First-principles data

Within r2SCAN, with a core hole, hexagonal Hf2Al3C4 [P63/mmc, no. 194] (element: Al) is found to have a site-averaged aluminum 2p3/2 XPS binding energy calculated with a core hole of 73.15 eV and a ΔEB of Al 2p3/2 (max − min over sites) of 0.05 eV.